With PBEsol, we obtain for RhRuFeGe (space group F-43m, #216) a cell volume V of 209.6 Å³, a number of atoms in the cell of 16 and a volume per atom of 13.10 Å³. Calculations on half-Heusler PtHfGe with PBEsol yield a cell volume V of 227.6 Å³ and a number of atoms in the cell of 12. Calculations on CuKSe (space group P6_3/mmc, #194) with LDA yield a cell volume V (6 atoms) of 133.7 Å³ and a volume per atom of 22.28 Å³. With PBE, we obtain for ZnHgTe2 (space group R3m, #160) a cell volume V (hexagonal axes) of 396.4 Å³ and a number of formula units Z of 3. With r2SCANh, we obtain for Sn7Ga16NiO40 (space group Pmm2, #25) a cell volume V (64 atoms) of 737.9 Å³. Calculations on ZrTiHf2O8 (space group P-42m, #111) with MS2 yield a cell volume V of 128.0 Å³ and a number of formula units Z of 1. Calculations on YLiSi (space group P6_3/mmc, #194) with r²SCAN yield a cell volume V (Z = 2) of 118.6 Å³. Calculations on Sn2Ni2ScLa (space group P-3m1, #164) with SCAN yield a cell volume V (6 atoms) of 123.5 Å³. Calculations on Mg2Ni6B (space group Fm-3m) with r2SCAN+rVV10 yield a cell volume V of 398.9 Å³ and a number of formula units Z of 4. Calculations on Zr2FeRh (space group Cmmm) with PBEsol yield a cell volume V of 261.9 Å³ and a number of atoms in the cell of 16. With r²SCAN, we obtain for Mn4Sc3LuSi4 (space group Pm, #6) a cell volume V of 202.6 Å³ and a number of atoms in the cell of 12. Calculations on Ba4Ge2SeS7 (space group P1, #1) with HISS yield a cell volume V of 395.7 Å³ and a number of atoms in the cell of 14. With r²SCAN, we obtain for Lu2OS2 (space group P2_1/c, #14) a cell volume V (20 atoms) of 365.1 Å³ and a volume per atom of 18.26 Å³. With r2SCAN+U, we obtain for Cu6CaO8 (space group Fm-3m, #225) a cell volume V of 775.2 Å³ and a number of atoms in the cell of 60. With r2SCAN+U, we obtain for FeP2O7 (space group P2_1/m, #11) a cell volume V of 282.0 Å³, a number of atoms in the cell of 20 and a volume per atom of 14.10 Å³. With PBE, we obtain for KSrN (space group P42/mmc) a cell volume V (6 atoms) of 164.3 Å³ and a volume per atom of 27.38 Å³. Calculations on Bi2SmO4Cl (space group P4/mmm, #123) with SevenNet-l3i5 (machine-learned potential) yield a cell volume V (Z = 1) of 141.7 Å³ and a volume per atom of 17.71 Å³. Calculations on SnTi9Sc8B36 (space group R-3m, #166) with r²SCAN yield a cell volume V (hexagonal axes) of 1507 Å³ and a number of formula units Z of 3. Calculations on Y2BeAs2Te (space group P-6m2, #187) with PBE yield a cell volume V (6 atoms) of 179.0 Å³ and a volume per atom of 29.83 Å³. With revTPSS, we obtain for MgZnSi (space group P-62m) a cell volume V (Z = 3) of 144.6 Å³. Calculations on TaIr2Al (space group P4/mmm) with AM05 yield a cell volume V (Z = 1) of 57.71 Å³. Calculations on SnThK2S4 (space group P2/m, #10) with HSE06 yield a cell volume V of 225.3 Å³ and a number of formula units Z of 1. With r2SCAN+rVV10, we obtain for PaBiO4 (space group I4_1/amd, #141) a cell volume V of 325.2 Å³ and a number of atoms in the cell of 24. With PET-OMat-S (machine-learned potential), we obtain for Mo3Rh2Ni (space group P-6m2) a cell volume V of 86.27 Å³ and a number of formula units Z of 1. Calculations on Ag6GeCrS8 (space group Pm, #6) with PET-OMAD-S (machine-learned potential) yield a cell volume V of 337.7 Å³ and a number of atoms in the cell of 16. With PBE+D3(BJ), we obtain for CdCaAsBr (space group P-6m2, #187) a cell volume V (Z = 1) of 122.9 Å³. With LDA, we obtain for NbNi2Si2 (space group I4/mmm) a cell volume V of 123.7 Å³ and a number of formula units Z of 2. With r²SCAN, we obtain for Sn2RbKO3 (space group R-3m, #166) a cell volume V (hexagonal axes, 21 atoms) of 470.5 Å³ and a volume per atom of 22.40 Å³. With LDA, we obtain for TbPO4 (space group I4_1/amd, #141) a cell volume V of 279.6 Å³ and a number of formula units Z of 4. With PBE, we obtain for WNbO4 (space group I-4m2, #119) a cell volume V (Z = 2) of 137.6 Å³. With r²SCAN, we obtain for GaLaSr2S5 (space group Pnma, #62) a cell volume V of 1012 Å³, a number of atoms in the cell of 36 and a volume per atom of 28.12 Å³. Calculations on VTiC2 (space group R-3m, #166) with PBEsol yield a cell volume V (hexagonal axes) of 111.3 Å³, a number of formula units Z of 3 and a volume per atom of 9.274 Å³.